Simulation summary

Calculations on Pd5Sn3 (Cmmm) with r2SCAN yield a formation enthalpy of -0.5 eV atom⁻¹.

Calculations on hexagonal Pr(0001)/hexagonal AlN(101̄0) with r2SCAN+rVV10 with HSE06 band edges (remark: this method failed a lab check: a barrier's change between two metals on one substrate; 4f levels left out) yield an electron Schottky barrier of 2.44 eV and a hole Schottky barrier of 3.20 eV.

With r2SCAN, we obtain for La₂IrAuGa (P2₁/m, #11) a formation enthalpy of -0.8 eV atom⁻¹.

Calculations on SnIrS₄ (P2/m, #10) with r2SCAN+rVV10 yield a rigidity modulus of 22.8 GPa, a Young's modulus of elasticity of 60.0 GPa, a Poisson's ratio of 0.32, a theoretical density of 5.97 g/cc, a bulk modulus (K) of 45.8 GPa and a Ranganathan–Ostoja-Starzewski anisotropy index of 7.7.

With r2SCAN, we obtain for LaPt₂Zn₃ (P6/mmm, #191) a volume per atom of 18 A^3/atom.

Calculations on HgSnSe (P3m1, #156) with r2SCAN+rVV10 yield a plasma energy of 1.41 eV, a Fermi velocity v_F (rms) of 3.87 ×10⁵ m/s, a ρ_0λ product of 107 ×10⁻¹⁶ Ω m², a lowest free-carrier plasma energy of 1.31 eV, a maximum Drude plasma frequency of 1.59 eV and a ρλ product along the best axis of 95.6 ×10⁻¹⁶ Ω m².

Calculations on RhIr5B4 (C2/m) with r2SCAN yield a density of states at the Fermi level with spin-orbit coupling of 0.35 per eV per atom and a cohesive energy including spin-orbit coupling of 6.44 eV atom⁻¹.

With r2SCAN, we obtain for AuIn3Ga3Ge2 (P-62m) a bare Drude plasma energy of 6.21 eV, an unscreened plasma energy (minimum over polarisation directions) of 5.97 eV, a lowest plasmon frequency of 13.44 eV, a LSPR quality factor −ε′/ε″ (λ = 633 nm) of 0.99, a solar energy absorption of an opaque layer of 19 % and a light transmittance τ_v of a 10 nm layer of 10 %.

Calculations on Mg₃IrAl₃Si₂ (P6̄2m, #189) with r2SCAN yield a plasma energy of 5.24 eV, a Fermi velocity v_F (rms) of 6.60 ×10⁵ m/s, a ρ_0λ product of 12.7 ×10⁻¹⁶ Ω m², a lowest free-carrier plasma energy of 5.15 eV, a maximum Drude plasma frequency of 5.41 eV and a ρλ product along the best axis of 12.3 ×10⁻¹⁶ Ω m².

With PBEsol, we obtain for Ag₂ZrP₂ (P3̄m1, #164) (remark: without LO-TO splitting) a highest-frequency Γ mode without LO–TO splitting of 297 1/cm.

With r2SCAN, we obtain for Ir₂In₂B (Immm, #71) an EFG tensor eigenvalue V_zz for In of -8.60 ×10²¹ V/m², a (V_xx − V_yy)/V_zz at the In site of 0.12, an In NQCC (absolute value) of 161 MHz, a highest NQR transition frequency for In of 26.7 MHz and an EFG tensor eigenvalue V_zz for B of 2.72 ×10²¹ V/m².

Calculations on Yb(CH3ON)2(HCO2)3 (C2) with r2SCAN yield an average electron effective mass of 50.00 m_e.

Calculations on Sn₇Se₅Te₂ (R3̄m, #166) with PBEsol yield a frequency of the lowest Γ-point optical mode (negative values denote imaginary frequencies) of 24.92 1/cm.

Calculations on AlSiP (P3m1, #156) (at 300 K) with r2SCAN yield a phonon thermal conductivity along the a axis of 97 W/(m K), a lattice thermal conductivity along [010] of 97 W/(m K) and a c-axis lattice thermal conductivity of 84 W/(m K).

Calculations on SrScAgTe₃ (Cmcm, #63) with BLYP yield a volume per atom of 31 A^3/atom.

In experiments on Na2SnO3 (phase not stated), the formation enthalpy is -276 kcal/mol (298 K). With r2SCAN, we obtain for Na2SnO3 (C2/c) a distance to the convex hull of 0.0 meV/atom, an atomization energy per atom of 4.25 eV atom⁻¹, a theoretical density of 4.90 g/cc and a formation energy with SOC of -1.921 eV atom⁻¹.

Calculations on Pb₄Hf₂Nb₂O₁₃ (P1, #1) with r2SCAN yield a Nb 4d orbital occupancy per atom of 2.5, an occupied Nb 4d band centre relative to the VBM of -3.49 eV, an O 2p orbital occupancy per atom of 4.9 and an occupied O 2p band centre relative to the VBM of -2.07 eV.

With r2SCAN+SOC, we obtain for free holes in Sr₃TeSe₂ (Immm, #71) a thermopower S with 1e+18 carriers/cm³ at 900 K of 628 μV K⁻¹, a thermopower S with 1e+19 carriers/cm³ at 900 K of 431 μV K⁻¹, a thermopower S with 1e+20 carriers/cm³ at 900 K of 246 μV K⁻¹ and a thermopower S with 1e+21 carriers/cm³ at 900 K of 104 μV K⁻¹.

With r2SCAN, we obtain for Ag2CdSiS4 (I-42m) a hole Fröhlich polaron binding energy of 46 meV and an electron polaron binding energy (Fröhlich model) of 19 meV.

Calculations on InGa₃Al₂Sb₆ (Cm, #8) with r2SCAN yield a volume per atom of 30 A^3/atom.

With r2SCAN, we obtain for La2YRh9 (R-3m) an average La Bader charge of 1.41 e, an average Y Bader charge of 1.83 e and an average Rh Bader charge of -0.52 e.

With HSE06, we obtain for LiCrVO₄ (Imma, #74) a theoretical band gap E_g of 2.5 eV.

Calculations on CrPt₄CoP (P4/mmm, #123) with r2SCAN yield a volume per atom of 15 A^3/atom.

With r2SCAN, we obtain for GeSi (Pmma) an EFG tensor eigenvalue V_zz for Ge of 1.70 ×10²¹ V/m², a (V_xx − V_yy)/V_zz at the Ge site of 0.93, a Ge NQCC (absolute value) of 8.06 MHz, a highest NQR transition frequency for Ge of 1.24 MHz, an EFG tensor eigenvalue V_zz for Si of -0.70 ×10²¹ V/m² and a (V_xx − V_yy)/V_zz at the Si site of 0.74.